Calculated properties

Q: What does DFT-PBEsol give for InScAlN3 [P3m1]?
A: The cell volume V (12 atoms) is 159.6 Å³ and the volume per atom is 13.30 Å³.

Q: What does DFT-HSE06 give for tetragonal CuAlGe$_{2}$As$_{4}$ [I$\bar{4}$]?
A: The cell volume V (Z = 2) is 355.7 Å³ and the volume per atom is 22.23 Å³.

Task: estimate the r2SCAN+D4 result for orthorhombic HgScSI [Pmmn].
Answer: cell volume V 249.3 Å³ and number of atoms in the cell 8

Task: estimate the rVV10 result for monoclinic Hf$_{2}$NbTe$_{6}$ [C2/m].
Answer: cell volume V (18 atoms) 553.5 Å³

Task: estimate the DFT-r2SCAN result for tetragonal VNi$_{2}$Si$_{2}$ [I4/mmm].
Answer: cell volume V (Z = 2) 122.5 Å³

Q: What does DFT (LDA) give for cubic InLaYAl [F$\bar{4}$3m]?
A: The cell volume V (16 atoms) is 406.4 Å³.

Task: estimate the DFT-r2SCAN result for tetragonal Ir$_{2}$RhPt [I$\bar{4}$m2].
Answer: cell volume V (8 atoms) 114.5 Å³ and volume per atom 14.31 Å³

Q: What does DFT-PBEsol give for In2Al2N3As [Cmm2]?
A: The cell volume V is 245.5 Å³, the number of formula units Z is 2 and the volume per atom is 15.34 Å³.

Q: What does revTPSS give for cubic barium fluoride [Fm$\bar{3}$m]?
A: The cell volume V is 242.0 Å³, the number of atoms in the cell is 12 and the volume per atom is 20.17 Å³.

Q: What does DFT-PBEsol give for trigonal SrMgO$_{2}$ [P3$_{1}$21]?
A: The cell volume V is 182.0 Å³ and the number of formula units Z is 3.

Q: What does DFT-HSE06 give for SnSiO3 [R-3]?
A: The cell volume V (hexagonal axes) is 447.9 Å³ and the number of atoms in the cell is 30.

Q: What does r2SCAN+rVV10 give for orthorhombic SrAs$_{2}$Te [Cmcm]?
A: The cell volume V is 4821 Å³, the number of formula units Z is 40 and the volume per atom is 30.13 Å³.

Q: What does r2SCAN+rVV10 give for PbThF6 [I41/a]?
A: The cell volume V is 509.1 Å³, the number of formula units Z is 4 and the volume per atom is 15.91 Å³.

Task: estimate the DFT-HSE06 result for trigonal NaLiV$_{2}$S$_{4}$ [P$\bar{3}$m1].
Answer: cell volume V 120.3 Å³ and number of atoms in the cell 8

Q: What does PET-OMAD-S+D3(BJ) (machine-learned potential) give for tetragonal Cs$_{2}$Sr$_{2}$AsSb [P4mm]?
A: The cell volume V (6 atoms) is 241.2 Å³.

Q: What does DFT-PBE give for monoclinic YSc$_{5}$N$_{6}$ [C2/m]?
A: The cell volume V (Z = 2) is 288.2 Å³.

Task: estimate the PET-OMat-S (machine-learned potential) result for monoclinic SrCaPtLi [Cm].
Answer: cell volume V 727.3 Å³ and number of formula units Z 6

Q: What does DFT-r2SCAN give for tetragonal HfCdMg$_{2}$ [P4/mmm]?
A: The cell volume V (Z = 1) is 83.52 Å³ and the volume per atom is 20.88 Å³.

Q: What does DFT-PBEsol give for monoclinic IrAsTe [P2$_{1}$/c]?
A: The cell volume V (12 atoms) is 243.9 Å³.

Task: estimate the DFT-r2SCAN result for monoclinic CaBiTe$_{2}$Br [C2/m].
Answer: cell volume V (Z = 4) 738.1 Å³ and volume per atom 36.91 Å³

Task: estimate the DFT-r2SCAN result for cubic niobium carbide.
Answer: cell volume V (8 atoms) 90.03 Å³

Task: estimate the r2SCAN+U+rVV10 result for orthorhombic MnF$_{3}$ (manganese(III) fluoride) [Pnma].
Answer: cell volume V (16 atoms) 200.5 Å³

Q: What does r2SCAN+rVV10 give for monoclinic Bi$_{2}$PdHfO$_{6}$ [P2$_{1}$/c]?
A: The cell volume V is 1118 Å³ and the number of atoms in the cell is 80.

Task: estimate the DFT-PBE result for cubic AuAgIn [F$\bar{4}$3m].
Answer: cell volume V (12 atoms) 277.7 Å³